DFT results

formula; symmetry; functional; result
Ti₂Cu₃Ag₃; Pmm2; MACE-MPA-0 (machine-learned potential); "unit cell volume 122.7 Å³; number of formula units Z 1; volume per atom 15.34 Å³"
ZrNb3Fe8; R3m; DFT-r2SCAN; unit cell volume (hexagonal axes, Z = 3) 503.3 Å³
In₂Al₂NAs₃; P4̄m2; TM; "unit cell volume (Z = 1) 174.6 Å³; volume per atom 21.82 Å³"
CsBaBr3; Pnma; DFT-PBE; "unit cell volume (Z = 4) 946.4 Å³; volume per atom 47.32 Å³"
Mg₃Se₂Te; P6₃mc; DFT-PBEsol; "unit cell volume 340.5 Å³; number of atoms in the cell 12"
Na₂NiFe₂O₅; C2/m; r²SCAN+U; "unit cell volume (Z = 2) 203.0 Å³; volume per atom 10.15 Å³"
Na₄RaP₂; R3̄m; DFT-PBEsol; "unit cell volume (hexagonal axes) 539.6 Å³; number of atoms in the cell 21"
silver antimony selenide; P4/mmm; SevenNet-l3i5 (machine-learned potential); unit cell volume (Z = 1) 96.14 Å³
Sc₂MgO; R3̄m; r²SCAN+rVV10; unit cell volume (hexagonal axes, Z = 3) 205.3 Å³
dizirconium silicide; I4/mcm; MACE-MPA-0 (machine-learned potential); unit cell volume (Z = 4) 232.1 Å³
LaV2O6(IO3); Pbcm; DFT-r2SCAN; "unit cell volume 757.1 Å³; number of atoms in the cell 52; volume per atom 14.56 Å³"
Ge3Si5; Cm; GFN1-xTB (tight binding); "unit cell volume 364.3 Å³; number of atoms in the cell 16"
green phase BaSm₂CuO₅; -; r²SCAN+D4; unit cell volume (Z = 4) 515.5 Å³
LiYO₂; P4/nmm; mBEEF; "unit cell volume 98.55 Å³; number of formula units Z 2; volume per atom 12.32 Å³"
InAlGaP₃; Cc; DFT-r2SCAN; "unit cell volume 528.6 Å³; number of atoms in the cell 24; volume per atom 22.03 Å³"
YMn₆Co₆; Immm; DFT-r2SCAN; "unit cell volume 351.0 Å³; number of atoms in the cell 26; volume per atom 13.50 Å³"
Sc3In2N5; I4/mmm; DFT (LDA); unit cell volume (20 atoms) 228.7 Å³
Nb₂Ni; Fmmm; DFT-PBEsol; "unit cell volume 180.8 Å³; number of formula units Z 4"
NCl; P1̄; optPBE-vdW; unit cell volume (4 atoms) 98.78 Å³
Al₄Se₃S₃; P1; PBE0; "unit cell volume 237.6 Å³; number of formula units Z 1"
WMoSSe₃; Cm; PET-OMat-S+D3(BJ) (machine-learned potential); "unit cell volume 463.4 Å³; number of formula units Z 4; volume per atom 19.31 Å³"
La₄As₃; I4̄3d; DFT-PBEsol; unit cell volume (28 atoms) 749.7 Å³
Li₂Ba₂CdTe₃F₂; Imm2; DFT-r2SCAN; unit cell volume (Z = 2) 538.0 Å³
IrAg; Pm-3m; DFT (LDA); "unit cell volume (Z = 1) 29.77 Å³; volume per atom 14.89 Å³"